Calculated properties

Sn2Pt2S6TeSe (Cm) by vdW-DF2 (remark: doubtful: it includes the strain energy of another functional's geometry) -> formation energy referenced to the P3m1 phases of SnPtS₃Se and SnPtS₃Te -1.559 meV/atom